DFT results

1. In5As3Se3 (Pmm2, #25): HSE06 calculated direct gap Eg^dir 0.87 eV, calculated band gap with SOC 0.84 eV
2. NbCo4Zn (F-43m, #216): r2SCAN real part ε1 of the complex permittivity for 633 nm light -4.3, dielectric loss factor ε″ at 633 nm wavelength 23